Simulation summary

* Ni₃Pt₄Zn (I4/mmm, #139): r²SCAN interband ε2 (3 eV) 13, interband ε2 (5 eV) 5.5
* β-NiUO₄: r2SCAN+U net moment 0.00 μB per atom
* BaSrCa₂Ag₄ (R-3m, #166): r²SCAN mean Bader basin volume (Ba) 28.0 Å³, mean Bader basin volume (Sr) 20.4 Å³, mean Bader basin volume (Ca) 16.8 Å³, mean Bader basin volume (Ag) 36.8 Å³
* Mg₃Rh₃In (R-3m, #166): r²SCAN nearest neighbours (Mg–Rh) 2.68 Å, nearest neighbours (Rh–In) 2.69 Å
* In2Ga2SnTe4 (C2): HSE calculated band gap 1.35 eV
* cubic NbN (100) on a tetragonal HgCdTe₂ (001) [zincblende (100)] substrate: r2SCAN+rVV10 (remark: this method failed a lab check: work of separation) work of separation 0.742 J/m²
* TaSiAs (P4/nmm, #129): r²SCAN superconducting temperature at other mu star (0.10) 0.00 K, superconducting temperature at other mu star (0.16) 0.00 K
* tetragonal perovskite barium titanate, Y_Ba, substitution level 1/8: MACE-MPA-0 (machine-learned potential) substitution energy -1.08 eV
* Ba₃Rh₂IrO₉ (R-3m, #166): r²SCAN states at the Fermi level 0.41 per eV per atom
* Cs₂Ge₂S₅ (C2/c, #15): r2SCAN+rVV10 mean phonon frequency (Cs) 55 cm-1, mean phonon frequency (Ge) 209 cm-1, mean phonon frequency (S) 229 cm-1
* LiZn₃InS₅ (I-4, #82): r2SCAN+rVV10 density 3.88 g/cm³, cohesive energy 3.48 eV/atom
* melt-quenched amorphous Mo–Ni (65 at.% Mo and 35 at.% Ni): r²SCAN (remark: a learned potential made the glass) Kubo-Greenwood resistivity at 300 K 113 μΩ cm
* Cs₂CaCl₄ (I4/mmm, #139): r2SCAN+rVV10 shifted to the HSE06 gap onset of direct absorption at 1 per μm 6.63 eV, calculated onset above band gap 0.11 eV, onset of direct absorption at 10 per μm 7.31 eV, direct absorption at 589 nm 0.00 per μm, efficiency of an ideal solar cell 0.5 μm thick by direct absorption 0.0 %
* Co₃Cu₂Al₈ (Cmmm, #65), (110) surface, 19.6 Å thick film: HSE work function 4.19 eV
* stannite Cu₂CdSiTe₄ (I-42m, #121), ε_biax = +0.5% in the (001) plane: HSE calculated band gap 1.27 eV
* Ca₃IBr₅ (Cmmm, #65): r2SCAN+rVV10 energy above hull 24 meV/atom, cohesive energy 3.92 eV/atom, density 3.47 g/cm³, formation energy with spin-orbit coupling -2.193 eV/atom